Computed values

According to r2SCAN+rVV10, a film of cubic Al(100) on orthorhombic BaTiO3(100) (remark: this method failed a lab check: work of separation) has a W_sep of 1.85 J m-2.
At the r2SCAN meta-GGA level, HfTiO4 (P21212) shows a ratio of bulk to shear moduli (K/G) of 2.42, a P-wave velocity V_P of 6.89 km/s, a sound velocity v_T (shear mode) of 3.56 km/s, an average sound speed v_avg of 3.98 km/s, a Θ_D of 529 K and a κ_ph,min of 1.6 W/(m K).
At the r2SCAN+rVV10 shifted to the HSE06 gap level, CsMgScSe3 (P21/m) shows a photon energy at which the direct absorption coefficient reaches 1 μm⁻¹ of 3.19 eV, a calculated absorption edge offset above E_g of 0.43 eV, a photon energy at which the direct absorption coefficient reaches 10 μm⁻¹ of 3.40 eV, a direct-transition absorption coefficient α(589 nm) of 0.00 per μm and a theoretical maximum power conversion efficiency of a 0.5 μm thick solar cell from direct absorption of 2.6 %.
At the r2SCAN meta-GGA level, ScTiSb (P4/nmm, No. 129) shows a calculated band-gap energy of 0.00 eV.